DFT results

Al23Ni6Yb4 (space group C2/m, monoclinic) by r²SCAN → λ_dip (reflectance) 560 nm, minimum reflectance of the dip 56 %
B2Li4MnO6 (space group Pnnm, orthorhombic) by r2SCAN+U → formation energy relative to the convex hull 11 meV/atom, crystallographic density Dx 2.76 g cm⁻³
CsCl-type MgPd (space group Pm-3m, cubic) by r²SCAN → crystallographic density Dx 6.91 g cm⁻³, atomization energy per atom 3.62 eV/atom, Fermi-level density of states 0.399 per eV per atom
CaPbSe2 (space group P4/mmm) by r2SCAN shifted to the HSE06 gap + SOC → calculated absorption onset relative to the band gap 0.19 eV, photon energy hν at the 10 per micron onset of direct absorption 1.46 eV, direct-transition absorption coefficient α(589 nm) 25 per μm, ideal solar cell efficiency η (thickness L = 0.5 μm, direct absorption) 2.9 %
a-Zn-W-Ga-O (cation ratio Zn:W:Ga = 62:20:18) by r2SCAN+rVV10 (remark: a learned potential made the glass) → mass density ρm 5.87 g cm⁻³
Au3Ca2Ga2 (space group Cmcm, orthorhombic) by r²SCAN → Ca 3d projected DOS at the Fermi level (states/eV per Ca atom) 0.32, Au 5d projected DOS at the Fermi level (states/eV per Au atom) 0.056, Ga 4s projected DOS at the Fermi level (states/eV per Ga atom) 0.064, Ga 4p projected DOS at the Fermi level (states/eV per Ga atom) 0.39
AsCuIn2S2 (space group I-4m2, tetragonal) by r²SCAN → B/G 2.51, longitudinal wave velocity 4.48 km/s, vt 2.28 km/s, average sound velocity 2.56 km/s, Debye temperature 266 K, minimum lattice thermal conductivity 0.61 W/mK
baddeleyite (zirconium(IV) oxide), Ta-Ge pair (Ta_Zr–Ge_Zr) by PBE0 (remark: some electrons of Ge_Zr–Ta_Zr(-2) may be the host's own) → E(1-/2-) - E_VBM 5.30 eV
IrRuZn6 (space group Pmm2, orthorhombic) by r²SCAN → formation energy per atom -0.20 eV/atom
C15H12Br2O (space group Cc) by r2SCAN+rVV10 → C11 17.8 GPa, C12 9.4 GPa, C13 9.8 GPa, C22 16.6 GPa, C23 6.3 GPa, C33 17.9 GPa
AuCr2S4 (space group Fd-3m, cubic) by r²SCAN → K0 96 GPa
MoP(10-10)/TeO2(110) junction by r2SCAN+rVV10 → shortest distance across the interface 1.51 angstrom, interfacial dipole 0.89 eV